{"compound": "Ba2Zn4Sn3Ge", "space_group": "P-4m2", "method": "r2SCAN", "mean imaginary dielectric constant ε₂ due to interband transitions at wavelengths of 800 to 2500 nm": 16}